First-principles data

Q: What does r2SCAN give for Nb8Ir in I4/mmm?
A: The niobium 4d density of states at the Fermi energy per eV per niobium atom is 0.70 and the iridium 5d density of states at the Fermi energy per eV per iridium atom is 0.31.